Within LDA, Sr3PbTe4 (Pm-3m) (remark: doubtful: it includes the strain energy of another functional's geometry) is found to have an energy of mixing from SrTe and PbTe in the Fm-3m structure of 20.80 meV/atom.